DFT results

formula & theory & remark & result \\
\hline
film of Fm$\bar{3}$m Al (100) on P4/nmm ZrSiS (001) & r2SCAN+rVV10 & - & work of separation per unit area 0.661 J m⁻²; shortest distance across the interface 2.34 angstrom; junction contact potential -0.571 eV \\
film of F$\bar{4}$3m NiMnSb (100) on Fm$\bar{3}$m PbS (100) & r2SCAN+rVV10 & this method failed a lab check: work of separation & work of separation per unit area 1.93 J m⁻² \\
P4/nmm BiOI(001) on P-3m1 La2O3(0001) & r2SCAN+rVV10 & - & work of separation per unit area 0.276 J m⁻²; shortest distance across the interface 3.30 angstrom; interface dipole potential step ΔV -0.0563 eV \\
film of P6$_3$/mmc PtSn (10$\bar{1}$0) on P31c Si$_3$N$_4$ (10$\bar{1}$0) & r2SCAN+rVV10 & this method failed a lab check: work of separation & work of separation per unit area 1.80 J m⁻² \\
Pm-3m ScPd3(110) on R-3m RbNdO2(10-14) & r2SCAN+rVV10 & this method failed a lab check: work of separation & work of separation per unit area 1.41 J m⁻² \\
film of I$\bar{4}$2d CuInS$_2$ (110) on F$\bar{4}$3m AlP (110) & r2SCAN+rVV10 & - & work of separation per unit interface area 1.87 J m⁻²; minimum film–substrate interatomic distance 2.24 angstrom; interfacial dipole shift -0.09 eV \\
film of F$\bar{4}$3m CdS (110) on C2/c Ba$_2$ZnO$_3$ (010) & r2SCAN+rVV10 & - & work of separation per unit area 0.531 J m⁻²; shortest distance across the interface 2.16 angstrom; interface dipole potential step ΔV 1.87 eV \\
P42/mmc PtS(100) on P-3m1 CaZn2As2(0001) & r2SCAN+rVV10 & - & work of separation per unit area 1.44 J m⁻²; shortest distance across the interface 2.33 angstrom; interface dipole potential step ΔV 0.561 eV \\
interface between Pb (111) and NiSi$_2$ (111) & r2SCAN+rVV10 & - & interface separation energy 1.14 J m⁻²; adhesion energy W$_{ad}$ (capped at twice the metal's surface energy) 0.93 J m⁻²; equilibrium contact angle 0 degrees; separation between the metal and substrate slabs 2.58 angstrom \\
film of Fm$\bar{3}$m Mg$_2$Si (111) on Pm$\bar{3}$m ScF$_3$ (110) & r2SCAN+rVV10 & - & work of separation per unit area 0.88 J m⁻²; shortest distance across the interface 1.97 angstrom; interface dipole potential step ΔV -2.71 eV \\
Fd-3m ZnAl2O4(110) on P-4m2 AlGaAs2(112) [zincblende (110)] & r2SCAN+rVV10 & - & work of separation per unit area 1.47 J m⁻²; shortest distance across the interface 1.79 angstrom; interface dipole potential step ΔV -0.397 eV \\
Fm-3m KBr(110) on Pbam Ca2SnO4(101) & r2SCAN+rVV10 & - & work of separation per unit area 0.622 J m⁻²; shortest distance across the interface 2.56 angstrom; interface dipole potential step ΔV 0.0312 eV \\
film of Immm RbO (001) on Cc Cu$_2$GeS$_3$ (010) & r2SCAN+rVV10 & - & work of separation per unit area 0.501 J m⁻²; shortest distance across the interface 3.20 angstrom; interface dipole potential step ΔV -3.86 eV \\
film of P6$_3$/mmc Ho (10$\bar{1}$0) on Fm$\bar{3}$m LiF (100) & r2SCAN+rVV10 & this method failed a lab check: work of separation & work of separation per unit area 0.540 J m⁻² \\
film of P2$_1$/m ZrTe$_3$ (10$\bar{1}$) on P2$_1$/m Pt$_6$Si$_5$ (001) & r2SCAN+rVV10 & - & work of separation per unit area 1.46 J m⁻²; shortest distance across the interface 2.72 angstrom; junction contact potential -0.56 eV \\
film of R$\bar{3}$m PdCoO$_2$ (0001) on P6$_3$/mmc La (0001) & r2SCAN+rVV10 & - & work of separation per unit area 5.38 J m⁻²; shortest distance across the interface 2.25 angstrom; junction contact potential 4.50 eV \\
film of P$\bar{3}$m1 Rb$_2$PtC$_2$ (10$\bar{1}$0) on P$\bar{3}$m1 Ag$_2$BaS$_2$ (0001) & r2SCAN+rVV10 & - & work of separation per unit area 0.621 J m⁻²; shortest distance across the interface 2.68 angstrom; interface dipole potential step ΔV -2.62 eV \\
film of Fd$\bar{3}$m LaRu$_2$ (110) on R$\bar{3}$ ZnSnF$_6$ (01$\bar{1}$2) & r2SCAN+rVV10 & this method failed a lab check: work of separation & work of separation per unit area 2.78 J m⁻² \\
film of Imm2 Cu$_2$GeTe$_3$ (101) on P$\bar{3}$m1 CaCd$_2$As$_2$ (0001) & r2SCAN+rVV10 & this method failed a lab check: work of separation & work of separation per unit area 0.92 J m⁻² \\
Im-3m Cr(100) on F-43m GaN(100) & r2SCAN+rVV10 & this method failed a lab check: work of separation & work of separation per unit area 4.87 J m⁻² \\
film of R$\bar{3}$m CdCl$_2$ (0001) on R$\bar{3}$m YOF (0001), lattice match 3 & r2SCAN+rVV10 & - & work of separation per unit area 0.203 J m⁻²; shortest distance across the interface 2.92 angstrom; interface dipole potential step ΔV 0.0796 eV \\
film of Pnma Cr$_3$C (011) on F$\bar{4}$3m ZnS (110) & r2SCAN+rVV10 & this method failed a lab check: work of separation & work of separation per unit area 2.50 J m⁻² \\
P6/mmm YSi2(10-10) on Fm-3m NdN(100) & r2SCAN+rVV10 & this method failed a lab check: work of separation & work of separation per unit area 1.50 J m⁻² \\
film of P4$_1$32 Mo$_3$Al$_2$C (100) on P4$_2$/mnm IrO$_2$ (110) & r2SCAN+rVV10 & - & work of separation per unit area 4.06 J m⁻²; shortest distance across the interface 1.76 angstrom; junction contact potential -1.73 eV \\